| Formula | Symmetry | Functional | Misfit strain for the best symmetry-preserving match to GaN(0001) [%] | Minimal coincident interface area (MCIA) with GaN(0001) at 2% tolerance [Å²] | ε_misfit for the best simple lattice match to GaN(0001) without symmetry breaking [%] | ε_misfit on GaN(0001) (best simple lattice match) [%] |
|---|---|---|---|---|---|---|
| KTaO3 (potassium tantalate) | R-3 | r2SCAN | 1.4 | 26 | 1.4 | 1.4 |